| formula | symmetry | functional | result |
|---|---|---|---|
| RbPuTiBr6 | C2/c | r2SCAN+U | net magnetization 0.24 T |
| Ni₉Hf₂Sc | P4/mmm | r²SCAN | net magnetization 0.014 T; DOS spin polarization at E_F -41 % |
| RbCu2F4 | I41/a | r²SCAN | net magnetization 0.11 T; DOS spin polarization at E_F -100 % |
| EuH2SiO4 | I-42d | r²SCAN | net magnetization 0.96 T |